- Li1 Pt2 (space group Fm-3m): r²SCAN mass density 15.24 g/cm³, E_coh per atom 4.37 eV atom⁻¹, N(E_F) 0.68 per eV per atom
- Co2Pa2O7 (space group Fd-3m): r2SCAN+U largest atom-resolved magnetic moment 2.64 μ_B, μ_0M 0.00 T, energy change from FM to the most stable non-FM ordering -5 meV per magnetic atom
- Be1 Cd1 F4 (space group I4_1/a), temperature: 300: r²SCAN r2SCAN Boltzmann-transport lattice thermal conductivity κ_l along the best-conducting direction at 300 K 4.03 W/m·K, isotopically pure average lattice thermal conductivity at 300 K (r2SCAN, BTE) 3.59 W/m·K, average frequency-normalised phonon broadening at 300 K at the r2SCAN level 2.8 %, proportion of heat-carrying phonon scattering due to four-phonon interactions in an r2SCAN BTE calculation at 300 K 8 %, phonon mean free path at 50% cumulative lattice thermal conductivity at 300 K (BTE, r2SCAN) 15.4 nm
- Li1 Po1 Tl1 (space group P6_3mc): r2SCAN+rVV10 modulus of elasticity in shear 13 GPa, Young's modulus 34 GPa
- C2 V1 W1 (space group P-3m1): GGA-PBEsol average DOS within approximately ±0.2 eV of the Fermi level 0.630 states/eV per atom, ⟨v_F⟩ 3.420 10⁵ m/s, G_Hill 222.2 GPa, isotropic Young's modulus in the Voigt–Reuss–Hill (VRH) scheme 549.1 GPa, elastic stiffness constant C11 567.5 GPa, elastic stiffness constant C12 150.3 GPa
- Pd6CdPb (space group Fm-3m): GGA-PBEsol e-ph-limited resistivity at 300 K, minimised over current direction 20.11 μΩ cm, ρ_max/ρ_min over crystal directions 1.00, phonon-limited electrical resistivity at 77 K from the Ziman formula 3.86 μΩ cm, temperature coefficient of the phonon-limited resistivity at 300 K 0.35 % per K, electron momentum relaxation time at 300 K (Drude model) 16.5 fs, plasma frequency (PBEsol) 3.84 eV
- cubic perovskite potassium magnesium hydride: DD-r2SCANH DD-r²SCANH direct–fundamental gap difference E_g,dir − E_g 2.36 eV
- KLaTiO4 (space group P4/nmm): r²SCAN m_e* 0.90 m_e